DFT results

rhombohedral TlBrO3 (R3m)
functional: r2SCAN
high-frequency dielectric constant ε∞: 3.64
minimum optical phonon frequency at q = 0: 54 1/cm
top of the phonon spectrum at Γ with the LO–TO correction applied: 815 1/cm
mean wavenumber of the polar vibrational modes: 58 1/cm

monoclinic CsPbAsO4 (C2)
functional: r2SCAN
total magnetic moment per atom: 0.00 Bohr magnetons per atom

cubic YPt2 (Fd-3m)
functional: PBEsol with the coupling to phonons
linear specific heat coefficient: 5.52 mJ/(mol K²)

trigonal AlB2N2P (P3m1)
functional: PBEsol
elastic stiffness coefficient c44: 85.45 GPa
VRH Poisson's ratio: 0.278
longitudinal wave velocity of the polycrystalline aggregate: 10.43 km/s
transverse elastic wave velocity in the polycrystal: 5.788 km/s
elastic-constant Debye temperature TD: 906.2 K

trigonal CaAl2Ga2 (P-3m1)
functional: PET-OMAD-S (machine-learned potential)
enthalpy of formation: -0.18 eV per atom

rock-salt ScBi
functional: PET-OMAD-S (machine-learned potential)
VRH Poisson's ratio: 0.243
longitudinal wave velocity of the polycrystalline aggregate: 3.573 km/s
transverse elastic wave velocity in the polycrystal: 2.081 km/s
elastic-constant Debye temperature TD: 231.6 K

cubic TiVTe (F-43m)
functional: PBE
total magnetic moment per atom: 1.00 Bohr magnetons per atom

orthorhombic Pt2PdSi (Pmc21)
functional: PET-OMAD-S (machine-learned potential)
remark: doubtful: the cell's symmetry or starting geometry may have kept it from a lower structure; without LO-TO splitting
top zone-centre optical mode: 431 1/cm

orthorhombic Ca2Co2O5 (Pnma)
functional: r²SCAN+U
crystal density: 4.30 g/cm³
decomposition energy ΔEd (compound minus competing phases): 72 meV atom⁻¹
DOS(EF): 0.09 per eV per atom

LiAlTe2 (I-42d)
functional: HSE06
calculated minimum direct energy gap: 3.08 eV

rhombohedral ScBe3AlC3 (R3m), (0001)-oriented surface
functional: r2SCAN
remark: may be polar
surface energy γ: 1.67 J/m²

ZnSnAs2 (R3m), Se substituting for As (next to 1 Sn and 3 Zn), 7.14% Se
functional: PBE
DOS near EF (about ±0.4 eV): 0.131 states/eV per atom